TiCu₃Zn (#63)
functional: DFT (r2SCAN)
reflectance (λ = 450 nm): 42 %
reflectance (λ = 550 nm): 47 %
reflectance (λ = 633 nm): 51 %
reflectance (λ = 650 nm): 51 %

Au₃Ge₄ (#12)
functional: DFT (r2SCAN)
reflectance (λ = 450 nm): 68 %
reflectance (λ = 550 nm): 70 %
reflectance (λ = 633 nm): 71 %
reflectance (λ = 650 nm): 71 %

ScNiRuAl (#216)
functional: DFT (r2SCAN)
reflectance (λ = 450 nm): 40 %
reflectance (λ = 550 nm): 44 %
reflectance (λ = 633 nm): 47 %
reflectance (λ = 650 nm): 49 %

HfGe (#225)
functional: DFT (r2SCAN)
reflectance (λ = 450 nm): 47 %
reflectance (λ = 550 nm): 47 %
reflectance (λ = 633 nm): 49 %
reflectance (λ = 650 nm): 49 %

Pd2PtZn2 (Cmmm)
functional: DFT (r2SCAN)
reflectance (λ = 450 nm): 52 %
reflectance (λ = 550 nm): 57 %
reflectance (λ = 633 nm): 59 %
reflectance (λ = 650 nm): 59 %

ScMgInSn (#47)
functional: DFT (r2SCAN)
reflectance (λ = 450 nm): 56 %
reflectance (λ = 550 nm): 62 %
reflectance (λ = 633 nm): 66 %
reflectance (λ = 650 nm): 66 %

Sr₂Au₃Ga₄Bi (#115)
functional: DFT (r2SCAN)
reflectance (λ = 450 nm): 55 %
reflectance (λ = 550 nm): 56 %
reflectance (λ = 633 nm): 61 %
reflectance (λ = 650 nm): 61 %

Ir₃Cu (#12)
functional: DFT (r2SCAN)
reflectance (λ = 450 nm): 71 %
reflectance (λ = 550 nm): 73 %
reflectance (λ = 633 nm): 76 %
reflectance (λ = 650 nm): 77 %

Rh₈SnSb₂ (#71)
functional: DFT (r2SCAN)
reflectance (λ = 450 nm): 62 %
reflectance (λ = 550 nm): 64 %
reflectance (λ = 633 nm): 68 %
reflectance (λ = 650 nm): 68 %

HfTiC (#59)
functional: DFT (r2SCAN)
reflectance (λ = 450 nm): 43 %
reflectance (λ = 550 nm): 46 %
reflectance (λ = 633 nm): 46 %
reflectance (λ = 650 nm): 47 %

Y₃Mg₃Rh₂Au (#189)
functional: DFT (r2SCAN)
reflectance (λ = 450 nm): 59 %
reflectance (λ = 550 nm): 61 %
reflectance (λ = 633 nm): 56 %
reflectance (λ = 650 nm): 54 %

Hf₂PS (#160)
functional: DFT (r2SCAN)
reflectance (λ = 450 nm): 43 %
reflectance (λ = 550 nm): 63 %
reflectance (λ = 633 nm): 63 %
reflectance (λ = 650 nm): 63 %

LaScPd₂Sn₂ (#164)
functional: DFT (r2SCAN)
reflectance (λ = 450 nm): 43 %
reflectance (λ = 550 nm): 43 %
reflectance (λ = 633 nm): 39 %
reflectance (λ = 650 nm): 39 %

La₂PdCu (#11)
functional: DFT (r2SCAN)
reflectance (λ = 450 nm): 38 %
reflectance (λ = 550 nm): 50 %
reflectance (λ = 633 nm): 55 %
reflectance (λ = 650 nm): 55 %

MgRh₄Zn₂Al (#123)
functional: DFT (r2SCAN)
reflectance (λ = 450 nm): 49 %
reflectance (λ = 550 nm): 49 %
reflectance (λ = 633 nm): 49 %
reflectance (λ = 650 nm): 50 %

Sc2Ti4Si3N3 (C2/c)
functional: DFT (r2SCAN)
reflectance (λ = 450 nm): 46 %
reflectance (λ = 550 nm): 51 %
reflectance (λ = 633 nm): 52 %
reflectance (λ = 650 nm): 52 %

YNiGe₂ (#71)
functional: DFT (r2SCAN)
reflectance (λ = 450 nm): 46 %
reflectance (λ = 550 nm): 50 %
reflectance (λ = 633 nm): 50 %
reflectance (λ = 650 nm): 50 %

Th3P4-type Nd₃Te₄
functional: r2SCAN+rVV10
reflectance (λ = 450 nm): 39 %
reflectance (λ = 550 nm): 37 %
reflectance (λ = 633 nm): 30 %
reflectance (λ = 650 nm): 29 %

CaScPt2Zn2 (P-3m1)
functional: DFT (r2SCAN)
reflectance (λ = 450 nm): 48 %
reflectance (λ = 550 nm): 61 %
reflectance (λ = 633 nm): 63 %
reflectance (λ = 650 nm): 62 %

ScZrZn₆ (#38)
functional: DFT (r2SCAN)
reflectance (λ = 450 nm): 49 %
reflectance (λ = 550 nm): 54 %
reflectance (λ = 633 nm): 54 %
reflectance (λ = 650 nm): 55 %

CuAu₂Zn₆ (#12)
functional: DFT (r2SCAN)
reflectance (λ = 450 nm): 72 %
reflectance (λ = 550 nm): 77 %
reflectance (λ = 633 nm): 77 %
reflectance (λ = 650 nm): 77 %

Ir₂CrAl (#123)
functional: DFT (r2SCAN)
reflectance (λ = 450 nm): 58 %
reflectance (λ = 550 nm): 52 %
reflectance (λ = 633 nm): 55 %
reflectance (λ = 650 nm): 55 %

CaMg₈Cu₄ (#139)
functional: DFT (r2SCAN)
reflectance (λ = 450 nm): 68 %
reflectance (λ = 550 nm): 75 %
reflectance (λ = 633 nm): 79 %
reflectance (λ = 650 nm): 80 %

ScMg₂Zn₃ (#164)
functional: DFT (r2SCAN)
reflectance (λ = 450 nm): 55 %
reflectance (λ = 550 nm): 57 %
reflectance (λ = 633 nm): 62 %
reflectance (λ = 650 nm): 63 %

LaMgNi₂Zn₂ (#164)
functional: DFT (r2SCAN)
reflectance (λ = 450 nm): 54 %
reflectance (λ = 550 nm): 62 %
reflectance (λ = 633 nm): 65 %
reflectance (λ = 650 nm): 65 %

Pd₃Al₂ (#194)
functional: DFT (r2SCAN)
reflectance (λ = 450 nm): 59 %
reflectance (λ = 550 nm): 62 %
reflectance (λ = 633 nm): 62 %
reflectance (λ = 650 nm): 62 %

Ca4In2N (I41/amd)
functional: DFT (r2SCAN)
reflectance (λ = 450 nm): 44 %
reflectance (λ = 550 nm): 45 %
reflectance (λ = 633 nm): 51 %
reflectance (λ = 650 nm): 50 %

Ti₅Ru₄Ir (#123)
functional: DFT (r2SCAN)
reflectance (λ = 450 nm): 62 %
reflectance (λ = 550 nm): 57 %
reflectance (λ = 633 nm): 58 %
reflectance (λ = 650 nm): 58 %

Mg₄Pd₂CuAu (#166)
functional: DFT (r2SCAN)
reflectance (λ = 450 nm): 66 %
reflectance (λ = 550 nm): 63 %
reflectance (λ = 633 nm): 76 %
reflectance (λ = 650 nm): 80 %